triclinic Br7 Mn2 Tl2 (P-1) / r²SCAN+U+rVV10 / 6s-projected electron count per Tl site in the occupied bands: 1.8 / DOS-weighted average of E − E_VBM over occupied Tl 6s states: -4.17 eV / 6p-projected electron count per Tl site in the occupied bands: 0.9 / 3d-projected electron count per Mn site in the occupied bands: 5.2 / DOS-weighted average of E − E_VBM over occupied Mn 3d states: -3.73 eV / 4p-projected electron count per Br site in the occupied bands: 5.5